Crystal  Space group  Method  Cell volume (14 atoms) [Å³]  Volume per atom [Å³]
orthorhombic Tl2PdClBr3  Amm2, orthorhombic  SCAN+rVV10  452.1  32.30